1. inverse spinel copper(II) ferrite (Imma, no. 74), double counting: following, kelvin: 600: PBEsol+DMFT at 600 K, paramagnetic paramagnet's gap by DMFT 2.7 eV, paramagnet's largest lasting local moment along one axis by DMFT 4.7 μB, largest instantaneous local moment along one axis by DMFT 4.74 μB
2. RbNiF4 (P21/c): r²SCAN+U (remark: the magnetic order is undecided) largest atomic moment 0.99 μB, magnetisation 0.14 T, lead of parallel spins over the best other order 0.0 meV per magnetic atom